First-principles data

At the optB86b-vdW level, La2CoPt3Ge4 (space group No. 115) (without spin polarization) (remark: doubtful: it includes the strain energy of another functional's geometry) shows an energy relative to the ferromagnetic start of 94.04 meV per Co atom.